silver manganese selenide AgMn4Se8 [F-43m] | DFT (r2SCAN) | single-crystal elastic constant C11 63.6 GPa | single-crystal elastic constant C12 41.2 GPa | single-crystal elastic constant C44 20.0 GPa
CaCu3Zn2 [P6/mmm] | DFT (r2SCAN) | single-crystal elastic constant C11 133 GPa | single-crystal elastic constant C12 53.1 GPa | single-crystal elastic constant C13 73.5 GPa | single-crystal elastic constant C33 169 GPa | single-crystal elastic constant C44 46.5 GPa
Ca6Sb3As [P21/c] | r2SCAN+rVV10 | single-crystal elastic constant C46 -3.6 GPa
scandium manganese boride Sc3MnB7 [Cmcm] | DFT (r2SCAN) | single-crystal elastic constant C44 215 GPa | single-crystal elastic constant C55 210 GPa | single-crystal elastic constant C66 201 GPa
WFeB2 [Amm2] | DFT (r2SCAN) | single-crystal elastic constant C44 180 GPa | single-crystal elastic constant C55 182 GPa | single-crystal elastic constant C66 232 GPa
intermetallic Cu4Ag3 [I4/mmm] | DFT (r2SCAN) | single-crystal elastic constant C11 159 GPa | single-crystal elastic constant C12 102 GPa | single-crystal elastic constant C13 122 GPa | single-crystal elastic constant C33 139 GPa | single-crystal elastic constant C44 62.8 GPa | single-crystal elastic constant C66 50.4 GPa
lithium chromium oxide Li2CrO4 [R-3] | DFT (r2SCAN) | single-crystal elastic constant C11 70.9 GPa | single-crystal elastic constant C12 42.5 GPa | single-crystal elastic constant C13 31.9 GPa | single-crystal elastic constant C33 98.3 GPa | single-crystal elastic constant C44 16.4 GPa | single-crystal elastic constant C14 0.6 GPa
FeCo2Al8 [Immm] | DFT (r2SCAN) | single-crystal elastic constant C11 277 GPa | single-crystal elastic constant C12 66.6 GPa | single-crystal elastic constant C13 101 GPa | single-crystal elastic constant C22 174 GPa | single-crystal elastic constant C23 101 GPa | single-crystal elastic constant C33 199 GPa
YFeAl11 [C2/m] | DFT (r2SCAN) | single-crystal elastic constant C11 166 GPa | single-crystal elastic constant C12 50.3 GPa | single-crystal elastic constant C13 60.9 GPa | single-crystal elastic constant C22 170 GPa | single-crystal elastic constant C23 70.9 GPa | single-crystal elastic constant C33 120 GPa
Mn2Fe3V(PO4)6 [R3] | r2SCAN+U | single-crystal elastic constant C11 233 GPa | single-crystal elastic constant C12 105 GPa | single-crystal elastic constant C13 87.8 GPa | single-crystal elastic constant C33 202 GPa | single-crystal elastic constant C44 47.9 GPa | single-crystal elastic constant C14 -0.3 GPa
artroeite (AlF3H2O2Pb) | r2SCAN+rVV10 | single-crystal elastic constant C24 0.1 GPa | single-crystal elastic constant C25 1.6 GPa | single-crystal elastic constant C26 10.4 GPa | single-crystal elastic constant C34 1.3 GPa | single-crystal elastic constant C35 9.7 GPa | single-crystal elastic constant C36 4.8 GPa
CsTlWS4 [P21/m] | r2SCAN+rVV10 | single-crystal elastic constant C46 0.7 GPa
LaRhIr [Imma] | DFT (r2SCAN) | single-crystal elastic constant C44 71.7 GPa | single-crystal elastic constant C55 72.2 GPa | single-crystal elastic constant C66 40.2 GPa
Ag3Cu3P2S8 [P1] | DFT (r2SCAN) | single-crystal elastic constant C24 -0.3 GPa | single-crystal elastic constant C25 0.2 GPa | single-crystal elastic constant C26 0.9 GPa | single-crystal elastic constant C34 1.6 GPa | single-crystal elastic constant C35 1.2 GPa | single-crystal elastic constant C36 0.0 GPa
Sr6AlIr2O12 [C2/m] | DFT (r2SCAN) | single-crystal elastic constant C44 68.7 GPa | single-crystal elastic constant C55 67.8 GPa | single-crystal elastic constant C66 88.8 GPa | single-crystal elastic constant C15 -0.8 GPa | single-crystal elastic constant C25 -0.3 GPa | single-crystal elastic constant C35 1.2 GPa
CaO8P2Ti [C2/c] | DFT (r2SCAN) | single-crystal elastic constant C46 13.8 GPa